DFT results

Pt(110) (Fm-3m) on SrMoO4(001) (I41/a), fit 2 by r2SCAN+rVV10 → shortest interatomic distance across the interface 2.08 Å, interface dipole barrier 1.13 eV
NiB(010) (Cmcm) on BaTiO3(100) (Amm2) by r2SCAN+rVV10 → shortest interatomic distance across the interface 1.94 Å, interface dipole barrier 0.794 eV
P63/mmc NiSb(10-10) on P63/mmc BN(0001) by r2SCAN+rVV10 → shortest interatomic distance across the interface 3.46 Å, interface dipole barrier 0.437 eV
La2Si2O7(001) (P21/c) on GeO2(101) (P42/mnm) by r2SCAN+rVV10 → shortest interatomic distance across the interface 1.85 Å